Computed values

intermetallic YMg2Co in Cmcm, No. 63; r²SCAN; ⟨μ_spin(Co)⟩ including induced moments: 0.91 μB
CuUO4 in P21/c; r2SCAN+U; ⟨μ_spin(Cu)⟩ including induced moments: 1 μB